{"formula": "perovskite strontium hafnium sulfide", "xc": "r2SCAN", "rms vibrational amplitude of strontium along a single axis at T = 0 K [Å]": 0.046, "rms vibrational amplitude of hafnium along a single axis at T = 0 K [Å]": 0.033, "rms vibrational amplitude of sulfur along a single axis at T = 0 K [Å]": 0.053}
{"formula": "ordered CdTe₀.₈Se₀.₂", "sg": "P3m1, #156", "case": "n-type carriers", "xc": "HSE06 + spin-orbit coupling", "S at carrier concentration 1e+18 cm⁻³ and T = 300 K [μV/K]": -236, "S at carrier concentration 1e+19 cm⁻³ and T = 300 K [μV/K]": -82, "S at carrier concentration 1e+20 cm⁻³ and T = 300 K [μV/K]": -17}
{"formula": "MgPd₂Ga₄", "sg": "P4₂/mnm, #136", "xc": "r2SCAN", "small-sphere absorption in water over the 400–700 nm range [μm²/μm³]": 12, "small-sphere absorption in water over the 700–1350 nm range [μm²/μm³]": 3.7}
{"formula": "InS", "sg": "P-6m2", "xc": "r2SCAN+rVV10", "E_above_hull [meV atom⁻¹]": 14, "cohesive energy per atom [eV atom⁻¹]": 3.55, "density [g/cc]": 4.63, "experiment": "InS (Pnnm): density = 5.18 g/cm³"}
{"formula": "TiV₂O₄", "sg": "P1̄, #2", "xc": "r2SCAN+U", "net spin moment [Bohr magnetons per atom]": 0.00}
{"formula": "BaCa2MgSi2O8", "sg": "P-3", "case": "Li on Ca's site, in the growth that favours it most", "xc": "r2SCAN with HSE06 band edges", "remark": "further charges may be stable", "defect formation energy with E_F halfway between the VBM and CBM [eV]": -0.37}
{"formula": "LiGaAl2O5", "sg": "Ima2", "case": "(110) surface", "xc": "r2SCAN", "remark": "perhaps lowered by a distortion", "surface energy σ [J/m^2]": 1.52}
{"formula": "NaAc5S8", "sg": "I-4", "xc": "r2SCAN+rVV10", "mean Na Bader volume [Å³]": 10.0, "mean Ac Bader volume [Å³]": 23.6, "mean S Bader volume [Å³]": 29.4}
{"formula": "CaPdAs₂", "sg": "Cmcm, #63", "xc": "r2SCAN", "ε_1 at 633 nm": 10, "dielectric loss factor ε″ at 633 nm wavelength": 12}
{"formula": "ordered Hg₀.₅Cd₀.₅Po", "sg": "Pnma, #62", "case": "(8 1 0) surface plane", "xc": "r2SCAN+rVV10", "remark": "perhaps lowered by a distortion", "surface energy σ [J/m^2]": 0.34}
{"formula": "SrGeN₂", "sg": "I4̄2d, #122", "xc": "r2SCAN", "remark": "signs depend on the cell's orientation", "piezoelectric strain coefficient d14 [pC/N]": 6.1, "piezoelectric strain coefficient d36 [pC/N]": 51.3}
{"formula": "orthorhombic AgCNS", "case": "-3% (001) biaxial strain, out-of-plane dimension fixed", "xc": "HSE06", "theoretical E_g^dir [eV]": 3.536}
{"formula": "yttrium oxyiodide (YOI)", "sg": "R3̄m, #166", "xc": "r2SCAN+D3(BJ)", "theoretical E_g^dir [eV]": 2.820}
{"formula": "Si6CSn4Ge", "sg": "P1", "xc": "N12", "remark": "doubtful: it includes the strain energy of another functional's geometry", "ΔE_f [eV atom⁻¹]": 0.29}
{"formula": "NbRu5Si4", "sg": "P4/mmm", "xc": "r2SCAN", "B_0 [GPa]": 270}
{"formula": "SrAg3Zn2", "sg": "Cmcm", "xc": "r2SCAN", "ω_p [eV]": 4.69, "rms Fermi velocity ⟨v_F²⟩^(1/2) [×10⁵ m/s]": 6.91, "resistivity–mean free path product (ρλ) [×10⁻¹⁶ Ω m²]": 16.7, "min. plasma freq. [eV]": 3.44, "maximum Drude plasma frequency [eV]": 5.38, "ρλ product along the best axis [×10⁻¹⁶ Ω m²]": 13.0}
{"formula": "Sc₃Se₂S₂", "sg": "C2/m, #12", "case": "(0 0 1) surface plane, 19.1 Å thick", "xc": "mTASK", "work function [eV]": 3.56}
{"formula": "D019 titanium trialuminide", "xc": "LDA", "N(E) within ~0.4 eV of E_F [states/eV per atom]": 0.572}
{"formula": "RhPd₂Pt₆", "sg": "C2/m, #12", "xc": "r2SCAN", "Curie temp. [K]": 377, "mean-field estimate of the ordering temperature [K]": 618, "T_CW [K]": 504, "magnon bandwidth [meV]": 832}
{"formula": "Bi₂O₂(SO₄)", "sg": "C2/c, #15", "case": "F(O), 8f lattice site located at 0.25, 0.47, 0.62", "xc": "r2SCAN with HSE06 band edges", "(+/0) donor level above the valence band [eV]": 3.33, "(+/0) donor level below the conduction band [eV]": 0.70}
{"formula": "Rb₂Tl₂SnBr₆", "sg": "C2/m, #12", "xc": "r2SCAN+rVV10", "m_e* [m_0]": 0.51}
{"formula": "Ba₂Sr₂PdAu₂", "sg": "C2/m, #12", "xc": "r2SCAN", "abs(C_Q) for Sr [MHz]": 36.7, "highest Sr NQR frequency [MHz]": 6.06, "V_zz at the Pd nucleus [×10²¹ V/m²]": -2.86, "Pd-site field-gradient asymmetry parameter": 0.60, "abs(C_Q) for Pd [MHz]": 45.7, "highest Pd NQR frequency [MHz]": 12.9}
{"formula": "Ti4RhIr3", "sg": "I4/mmm", "xc": "r2SCAN", "elastic constant C11 [GPa]": 328, "elastic constant C12 [GPa]": 203, "elastic constant C13 [GPa]": 178, "elastic constant C33 [GPa]": 341, "elastic constant C44 [GPa]": 74.0, "elastic constant C66 [GPa]": 122}
{"formula": "InSb(100)/HgCdTe₂(001) [zincblende (100)] heterojunction", "xc": "HSE06", "remark": "not checked against measurements", "valence band offset of InSb with respect to HgCdTe₂ [eV]": 0.26, "conduction band offset of InSb with respect to HgCdTe₂ [eV]": -0.11}
{"formula": "Cs₂Cd₃SiAs₄", "sg": "C222, #21", "xc": "r2SCAN+rVV10", "electron effective mass m_e* along the c direction [m_0]": 0.17, "electron effective mass along a [m_0]": 0.17, "conduction-band effective mass along b [m_0]": 0.48}
{"formula": "scandium borate (ScBO₃)", "sg": "Cmcm, #63", "xc": "r2SCAN", "rigidity modulus [GPa]": 64, "Young's modulus E [GPa]": 169}
{"formula": "MgGeTeO6", "sg": "P-31c", "xc": "r2SCAN", "abs(C_Q) for Ge [MHz]": 10.3, "highest Ge NQR frequency [MHz]": 1.72, "V_zz at the Te nucleus [×10²¹ V/m²]": 4.23, "Te-site field-gradient asymmetry parameter": 0.00, "V_zz at the O nucleus [×10²¹ V/m²]": -11.4, "O-site field-gradient asymmetry parameter": 0.74}
{"formula": "CaZn2Ga2", "sg": "I4/mmm", "xc": "r2SCAN", "ε_1 at 633 nm": 3.2, "dielectric loss factor ε″ at 633 nm wavelength": 15}
{"formula": "Na₂AuCoO₄", "sg": "Pm, #6", "case": "under biaxial strain of +1% in the (100) plane", "xc": "PBEsol", "remark": "doubtful", "harmonic mean of the directional hole effective masses [m_0]": 4.366}
{"formula": "KCoO₂", "sg": "P4/nmm, #129", "case": "under biaxial strain of +2% in the (001) plane", "xc": "PBEsol", "remark": "not the ground state", "net spin moment [Bohr magnetons per atom]": 1.00}
{"formula": "Cs2CaPuI6", "sg": "Fm-3m", "xc": "r2SCAN+rVV10", "m_e* [m_0]": 0.54}
{"formula": "MnNbO₄", "sg": "C2/m, #12", "case": "(1 0 0) surface plane, outermost layer O, subsurface Nb", "xc": "r2SCAN+U", "outward relaxation of surface O atoms relative to the slab center [Å]": -0.34}